First-principles data

NiPt2Ge4 in R-3m by r2SCAN meta-GGA -> ΔE_hull 75 meV per atom, cohesive energy per atom 4.80 eV atom⁻¹, density of states at the Fermi energy 0.35 per eV per atom, γ_band 5.74 mJ/(mol K²), volumetric mass density 10.57 g/cm³, heat of formation with spin-orbit effects included -0.280 eV atom⁻¹
a-Ti0.62Zr0.38O2 by r2SCAN+rVV10 (remark: a learned potential made the glass) -> vibrational entropy at 300 K 2.10 k_B per atom, vibrational zero-point energy 72.6 meV per atom
monoclinic Ag2SiS3 in No. 14, element: Ag by r2SCAN, harmonic, at constant volume -> r²SCAN-calculated harmonic lattice heat capacity Cv at 298 K 132.6 J/(mol K)
PtP2 in C2/c by r2SCAN meta-GGA -> minimum optical phonon frequency ω_min at the Γ point (imaginary modes negative) 104.5 1/cm, directionally averaged linear coefficient of thermal expansion (CTE) at 300 K 4.719 ×10⁻⁶ K⁻¹, Grüneisen γ(300 K) 0.874, heat capacity Cp at 300 K 62.40 J/(mol K), entropy at 298.15 K 69.54 J/(mol K)
monoclinic Ba-Pd-Au compound Ba4PdAu2 in No. 12 by r2SCAN meta-GGA -> ΔE_hull 44 meV per atom, cohesive energy per atom 3.33 eV atom⁻¹, density of states at the Fermi energy 0.60 per eV per atom, γ_band 9.87 mJ/(mol K²), volumetric mass density 6.09 g/cm³, heat of formation with spin-orbit effects included -0.591 eV atom⁻¹
hexagonal Mg2PdSi (magnesium palladium silicide) in No. 194 by r2SCAN meta-GGA -> ΔE_hull 39 meV per atom, cohesive energy per atom 3.49 eV atom⁻¹, density of states at the Fermi energy 0.29 per eV per atom, γ_band 2.72 mJ/(mol K²), volumetric mass density 4.44 g/cm³
Cu2CdGeTe3Se in Cm by r2SCAN+rVV10 -> phonon entropy Sph(50 K) 57.6 J/(mol K), phonon entropy Sph(100 K) 138.4 J/(mol K), phonon entropy Sph(200 K) 255.2 J/(mol K), phonon entropy Sph(298 K) 330.4 J/(mol K), phonon entropy Sph(600 K) 467.2 J/(mol K), phonon entropy Sph(1000 K) 568.8 J/(mol K)
orthorhombic GdLu7O12 (gadolinium lutetium oxide) in No. 24 by r2SCAN meta-GGA -> CV,m at 50 K 76 J/(mol K), CV,m at 100 K 182 J/(mol K), CV,m at 200 K 330 J/(mol K), CV,m at 298 K 404 J/(mol K), CV,m at 600 K 472 J/(mol K), CV,m at 1000 K 488 J/(mol K)
orthorhombic Ga3Se4 (gallium selenide) in No. 58 by PET-MAD, harmonic, on a structure that the potential relaxed and DFT didn't -> upper-to-lower edge frequency ratio of the lowest phonon band gap (machine-learning potential, 1 if no gap) 1.18, EZP (ML potential) 29.1 meV per atom, vibrational contribution to the entropy at T = 298 K (ML potential) 259.7 J/(mol K)
Ca0.7Ti0.3 metallic glass by r2SCAN meta-GGA (remark: a learned potential made the glass; the alloy has partly unmixed) -> DOS at EF 1.2 per eV per atom, bare Sommerfeld coefficient 3.5 ×10⁻⁴ k_B/K per atom
orthorhombic AlSbO4 in No. 65 by r2SCAN meta-GGA -> phonon entropy Sph(50 K) 1.8 J/(mol K), phonon entropy Sph(100 K) 12.6 J/(mol K), phonon entropy Sph(200 K) 45.6 J/(mol K), phonon entropy Sph(298 K) 80.4 J/(mol K), phonon entropy Sph(600 K) 164.4 J/(mol K), phonon entropy Sph(1000 K) 235.8 J/(mol K)
tetragonal MgMnCo2C (magnesium manganese cobalt carbide) in No. 123 by r2SCAN meta-GGA -> ΔE_hull 115 meV per atom, cohesive energy per atom 4.38 eV atom⁻¹, density of states at the Fermi energy 0.40 per eV per atom, γ_band 4.75 mJ/(mol K²), volumetric mass density 5.95 g/cm³
KTi8O16 in P-1 by r2SCAN+U -> ΔE_hull 11 meV per atom, density of states at the Fermi energy 0.12 per eV per atom, γ_band 7.2 mJ/(mol K²), volumetric mass density 3.65 g/cm³
cubic GaAs2 (gallium arsenide) in No. 205 by r2SCAN meta-GGA -> minimum optical phonon frequency ω_min at the Γ point (imaginary modes negative) 66.95 1/cm, directionally averaged linear coefficient of thermal expansion (CTE) at 300 K 13.53 ×10⁻⁶ K⁻¹, Grüneisen γ(300 K) 1.458, heat capacity Cp at 300 K 73.65 J/(mol K), entropy at 298.15 K 112.74 J/(mol K)
tetragonal Fe-Pd-Pt compound FePd6Pt2 in No. 136 by r2SCAN meta-GGA -> ΔE_hull 0.0 meV per atom, cohesive energy per atom 4.65 eV atom⁻¹, density of states at the Fermi energy 0.73 per eV per atom, γ_band 15.57 mJ/(mol K²), volumetric mass density 13.55 g/cm³, heat of formation with spin-orbit effects included -0.130 eV atom⁻¹
tetragonal Mg-Zr-Co-In compound MgZrCoIn in No. 93 by PBEsol+DMFT -> Sommerfeld parameter γ 5.008 mJ/(mol K²)
cubic La-Ru-Al compound La5Ru3Al2 in No. 199 by r2SCAN meta-GGA -> equilibrium volume at 300 K 24.92 A^3/atom, mass density at 300 K 7.01 g/cm³, B_static 73 GPa, bulk modulus at 0 K 72 GPa, bulk modulus at 300 K 70 GPa, constant-pressure heat capacity at 300 K 249 J/(mol K)
a-O0.5714In0.2857Zn0.1429 by r2SCAN+rVV10 (remark: a learned potential made the glass) -> vibrational entropy at 300 K 2.77 k_B per atom, vibrational zero-point energy 58.6 meV per atom
orthorhombic Pr2Pd3Ge5 (praseodymium palladium germanide) in No. 72 by r2SCAN meta-GGA -> ΔE_hull 0.0 meV per atom, density of states at the Fermi energy 0.30 per eV per atom, γ_band 7.1 mJ/(mol K²), volumetric mass density 8.32 g/cm³
rhombohedral Cu2MnCr3O8 (copper manganese chromium oxide) in No. 166 by r2SCAN+U -> ΔE_hull 9 meV per atom, density of states at the Fermi energy 0.17 per eV per atom, γ_band 5.6 mJ/(mol K²), volumetric mass density 5.36 g/cm³
monoclinic Li-Hg-In compound Li4Hg4In3 in No. 10 by r2SCAN meta-GGA -> ΔE_hull 11 meV per atom, cohesive energy per atom 1.69 eV atom⁻¹, density of states at the Fermi energy 0.32 per eV per atom, γ_band 8.2 mJ/(mol K²), volumetric mass density 8.57 g/cm³, heat of formation with spin-orbit effects included -0.320 eV atom⁻¹
Co2Pt2PdNi in P4mm, -1.5% biaxial strain in the (001) plane by PBEsol+DMFT -> Sommerfeld parameter γ 98.88 mJ/(mol K²)
Zr2TiNi2Pd2As4 in Pm by r2SCAN meta-GGA -> ΔE_hull 42 meV per atom, cohesive energy per atom 4.92 eV atom⁻¹, density of states at the Fermi energy 0.16 per eV per atom, γ_band 4.1 mJ/(mol K²), volumetric mass density 7.87 g/cm³
Zr2Mn3Al in P63/mmc by r2SCAN meta-GGA -> cohesive energy per atom 4.40 eV atom⁻¹, density of states at the Fermi energy 0.72 per eV per atom, γ_band 10.14 mJ/(mol K²), volumetric mass density 6.13 g/cm³
rhombohedral MgHgO2 (magnesium mercury oxide) in No. 166 by r2SCAN meta-GGA -> CV,m at 50 K 17.6 J/(mol K), CV,m at 100 K 36.0 J/(mol K), CV,m at 200 K 64.8 J/(mol K), CV,m at 298 K 79.6 J/(mol K), CV,m at 600 K 93.6 J/(mol K), CV,m at 1000 K 97.6 J/(mol K)
monoclinic MoB (molybdenum boride) in No. 11 by PBEsol+DMFT -> Sommerfeld parameter γ 2.306 mJ/(mol K²); vs lab value: MoB (phase not stated): Sommerfeld coefficient 2.32 mJ/(mol K²)
a-Al0.7Ta0.24Ti0.06O1.77 by r2SCAN+rVV10 (remark: a learned potential made the glass) -> vibrational entropy at 300 K 1.84 k_B per atom, vibrational zero-point energy 84.8 meV per atom
BaBi2O6 in P-31m by r2SCAN, harmonic -> upper-to-lower edge frequency ratio of the lowest phonon band gap (r2SCAN, 1 if no gap) 1.29, r2SCAN zero-point vibrational energy 56.6 meV per atom, S_vib(298 K, r2SCAN) 225.0 J/(mol K)
2H delafossite AuAlO2 by r2SCAN meta-GGA -> phonon entropy Sph(50 K) 6.4 J/(mol K), phonon entropy Sph(100 K) 20.4 J/(mol K), phonon entropy Sph(200 K) 48.8 J/(mol K), phonon entropy Sph(298 K) 74.8 J/(mol K), phonon entropy Sph(600 K) 133.2 J/(mol K), phonon entropy Sph(1000 K) 181.6 J/(mol K)
monoclinic Sc3PTe in No. 11 by r2SCAN meta-GGA -> ΔE_hull 55 meV per atom, cohesive energy per atom 4.79 eV atom⁻¹, density of states at the Fermi energy 0.53 per eV per atom, γ_band 6.25 mJ/(mol K²), volumetric mass density 4.47 g/cm³, heat of formation with spin-orbit effects included -1.233 eV atom⁻¹
orthorhombic La2NiTiS5 (lanthanum nickel titanium sulfide) in No. 36 by r2SCAN meta-GGA -> ΔE_hull 18 meV per atom, cohesive energy per atom 5.46 eV atom⁻¹, density of states at the Fermi energy 0.04 per eV per atom, γ_band 0.72 mJ/(mol K²), volumetric mass density 4.97 g/cm³
tetragonal LaCoGe (lanthanum cobalt germanide) in No. 129 by PBEsol+DMFT -> Sommerfeld parameter γ 13.692 mJ/(mol K²)